DFT results

At the r²SCAN level, Zr6Ir5Pd (space group P2/m) shows a Zr 4d projected DOS at the Fermi level (states/eV per Zr atom) of 0.70, an Ir 5d projected DOS at the Fermi level (states/eV per Ir atom) of 0.43 and a Pd 4d projected DOS at the Fermi level (states/eV per Pd atom) of 0.31.
According to r2SCAN+rVV10, BaSn$_2$P$_2$ (space group R$\bar{3}$m, #166) has an enthalpy of formation of -0.6 eV atom⁻¹.
According to r²SCAN, Si$_3$CO$_4$(110) surface (space group C2/c, #15) has a γ$_{surf}$ of 1.0 J/m².
According to r²SCAN, CsTlCu$_2$Ti$_2$Se$_6$ (space group Pm, #6) has a density of 5.772 g cm⁻³, an average distance from each atom to its closest neighbor of 2.624 Å, an a of 8.783 Å, a lattice constant b of 3.793 Å, a c-axis lattice parameter of 9.864 Å and a conventional unit cell angle β of 115.2 °.
According to r2SCAN+rVV10, Ba6RhAu (space group C2/m) has a real dielectric function ε$_1$(633 nm) of -4.0 and an imaginary part of the dielectric constant at a wavelength of 633 nm of 10.
At the r2SCAN with HSE06 band edges level, Mg-site Al (AlMg) in Cu$_2$MgSiTeSe$_3$ (space group Cm, #8) shows a number of unpaired electrons in the +1 charge state of 0.00 and a number of unpaired electrons in the 0 charge state of 1.
At the r2SCAN with spin–orbit coupling level, RbZnO (space group Immm) shows a SOC-induced valence-band spin splitting of 0.00 meV, a coefficient α of the SOC-induced valence-band spin splitting of 0.00 eV Å, a conduction-band spin splitting of 0.00 meV and a spin-splitting parameter α of the conduction band of 0.00 eV Å.
According to r2SCAN with spin–orbit coupling, valence-band holes in Ag$_3$SiF$_7$ (space group Cm, #8) (remark: The undoped crystal's own electrons and holes change the coefficient by 10 μV/K or more up to 10¹⁸ per cm³ at 900 K, and the second set's often at heavier doping and lower temperature too. Those values hang on the gap, and on giving electrons and holes the same relaxation time. r2SCAN usually makes a gap too narrow. HSE06 gives these bands a gap of 2.96 eV; The holes are so heavy that they may hop rather than move in bands, which the calculation assumes) has a peak thermoelectric power factor per relaxation time at 300 K of 9.0 ×10¹⁰ W/(m K² s), a peak thermoelectric power factor per relaxation time at 600 K of 11 ×10¹⁰ W/(m K² s) and a peak thermoelectric power factor per relaxation time at 900 K of 10 ×10¹⁰ W/(m K² s).
At the r2SCAN shifted to the HSE06 gap level, TlBa2TaO6 (space group I4/m) shows a static refractive index n(0) of 2.11, an optical dielectric constant of 4.46, an index of refraction n for 589 nm light of 2.17, an optical anisotropy Δn in the long-wavelength limit of 0.008, an optical anisotropy Δn (589 nm) of 0.009 and an Abbe's number of 27.
At the r2SCAN with HSE06 band edges level, K vacancy in K2MgH4 (space group I4/mmm) (in equilibrium with the phases into which the crystal would decompose) shows a defect formation energy E^f for a mid-gap Fermi level of 1.94 eV.
According to r²SCAN, a neutral Ti vacancy in Ti3GeC2 (space group P63/mmc) (site 4f at 1/3 2/3 0.13, Ti-rich) has an energy of formation of 4.8 eV.
According to r²SCAN, IrPSe (space group Pca2$_1$, #29) has a modulus of rigidity of 122 GPa, an elastic modulus of 299 GPa, a Poisson coefficient of 0.23, a density of 10.1 g cm⁻³, a hydrostatic bulk modulus of 182 GPa and an A$_U$ of 0.28. Experiment gives IrPSe (pyrite-type derivative) a density of 10.3 g/cm³ (298 K, ordered, X-ray density).
At the HSE06+D3 level, As4S3 (space group Pnma) shows a calculated minimum direct energy gap of 2.62 eV, a density of 3.92 g cm⁻³ and an energy relative to the most stable decomposition products of 36 meV/atom. Measurements on As4S3 (Pnma) find a density of 3.55 g/cm³ (α-dimorphite, directly measured density).
At the r²SCAN level, Mn9Fe2N8 (space group C2/m) shows a maximum sphere-projected spin moment of 3.38 Bohr magnetons.
According to r²SCAN, Zr2AuGa2 (space group C2/m) has a resistivity × MFP, worst axis of 30.1 ×10⁻¹⁶ Ω m².
According to r²SCAN, HfZr$_2$Sb$_2$ (space group P4/mbm, #127) has a shortest Zr–Sb bond length of 2.89 Å and a shortest Hf–Sb bond length of 2.94 Å.